- BeCuGaSe₃ (Cm, No. 8), Cm-ordered, unlike-pair fraction 57%: PBEsol (remark: doubtful: it relaxed to a cell whose proportions differ from the given one's by over 8%) energy difference ΔE with respect to the Cm arrangement having 71% dissimilar-atom pairs 30.82 meV atom⁻¹